Computed values

Bi₄MnS₇ (#12) by r2SCAN+rVV10 → computed least direct gap 1.14 eV, computed band gap with spin-orbit coupling 0.30 eV
Mo₃P (#223) by TM → formation energy -0.22 eV/atom
C₈H₄O₄Sn (#5), (201̄) surface plane, top layer H (out of HC), then HO (out of HCO), C, C (out of HCO), C (out of HC) and C, from the bulk band edges by r2SCAN+rVV10 → surface ionization energy 6.26 eV
CI3F (Pnma), at 6 GPa by HSE06+D3 → computed band gap 2.62 eV
Al₂B₆N₅P₃ (#156), (0001) biaxial strain, ε = -3% by r²SCAN → energy relative to the unstrained cell 30.34 meV/atom, mean in-plane stress, positive in tension -17.65 GPa
Ge₅Pd₃Pr₂ (#72) by r²SCAN → absorption of a small sphere in water (400 to 700 nm) 16 μm²/μm³, absorption of a small sphere in water (700 to 1350 nm) 5.5 μm²/μm³
BaCa₂Te₃ (#164) by r2SCAN with spin–orbit coupling → undoped conductivity over relaxation time (900 K) 0.00058 ×10¹⁸ per Ω m s
NiAsF (P21) by r²SCAN → mean Bader charge (Ni) 0.87 e, mean Bader charge (As) -0.12 e, mean Bader charge (F) -0.75 e
Ba2MgSi2O7 (P-421m), (001) surface, ending in 2 Ba over 2 O, from the bulk band edges by HSE → surface ionization energy 4.04 eV
LiP₂ (#14) by HSE → computed least direct gap 2.23 eV, computed band gap with spin-orbit coupling 1.83 eV
CuF₆Sr₂ (#139) by r2SCAN+U → mean Bader basin volume (Sr) 17.0 Å³, mean Bader basin volume (Cu) 8.1 Å³, mean Bader basin volume (F) 13.1 Å³
Br₄CdCl₂IrRb (#5), (100) biaxial strain, ε = +3.6% by HSE → computed band gap 3.27 eV
CuS₂Sc (#156), free carriers (electrons) by HSE06 with spin–orbit coupling → Seebeck coefficient at 300 K (doping 1e+18 per cm³) -590 μV/K, Seebeck coefficient at 300 K (doping 1e+19 per cm³) -393 μV/K, Seebeck coefficient at 300 K (doping 1e+20 per cm³) -204 μV/K, Seebeck coefficient at 300 K (doping 1e+21 per cm³) -69 μV/K
As₂Be₂KLi (#164) by PET-OMAD-S+D3(BJ) (machine-learned potential) (remark: doubtful: it relaxed to a cell whose proportions differ from the given one's by over 8%) → lowest optical phonon at the zone centre (negative if imaginary) 100.5 cm⁻¹
MnSiY₂ (#38) by r²SCAN → interband ε2 (3 eV) 10, interband ε2 (5 eV) 7.1
Sc8P3Te3Se (R-3m) by r²SCAN → wavelength (dip in reflectance) 480 nm, reflectance (dip in reflectance) 30 %